{"formula": "α-TaBiO4", "xc": "r²SCAN+SOC", "valence spin splitting [meV]": 0.00, "valence spin splitting coefficient α [eV Å]": 0.00, "conduction spin splitting [meV]": 0.00, "conduction spin splitting coefficient α [eV Å]": 0.00}
{"formula": "ZrKCsS3", "sg": "C2/c", "case": "potassium vacancy defect (VK), growth conditions giving the lowest defect formation energy", "xc": "r²SCAN+rVV10 with HSE06 band edges", "remark": "further charges may be stable", "formation energy with Fermi level in mid gap [eV]": 0.37}
{"formula": "ZnNiF4", "sg": "I-4", "xc": "PET-OMat-S (machine-learned potential)", "elastic constant C11 [GPa]": 17.11, "elastic constant C12 [GPa]": -2.00, "elastic constant C13 [GPa]": 1.58, "elastic constant C33 [GPa]": 6.29, "elastic constant C44 [GPa]": 4.52}
{"formula": "K2CaCdAs2", "sg": "P-4m2", "xc": "r²SCAN+rVV10", "hole mass (in the ab plane) [m_e]": 0.76, "hole mass (along c) [m_e]": 30}